| Compound | Symmetry | Functional | Result |
|---|---|---|---|
| triclinic strontium rhodium fluoride SrRhF6 | P-1 | r2SCAN | rms displacement of Sr along the a axis at 298 K 0.104 Å; rms vibrational amplitude of Sr in the b direction at 298 K 0.114 Å; root mean square atomic displacement (Sr, ∥ c, 298 K) 0.114 Å; rms displacement of Rh along the a axis at 298 K 0.082 Å; rms vibrational amplitude of Rh in the b direction at 298 K 0.085 Å; root mean square atomic displacement (Rh, ∥ c, 298 K) 0.087 Å |
| monoclinic Cu2Al2Se3S | C2 | DD-r2SCANH with spin-orbit coupling | bandgap difference (lowest direct − fundamental, DD-r2SCANH) 0.00 eV |